Task: estimate the DFT-r2SCAN result for Mg2GaAlIn2O8 [Cm, #8].
Answer: hole mass (harmonic mean over directions) 1.442 m_e, median energy of the optical transitions 10.18 eV and energy of mixing from Mg2GaAl3O8 and Mg2GaIn3O8 in the R3m structure 43.99 meV/atom

Q: What does LAK give for InGaN<sub>2</sub> [R-3m, rhombohedral] (external pressure of 1.5 GPa)?
A: The volume is 11.2 Å³ per atom.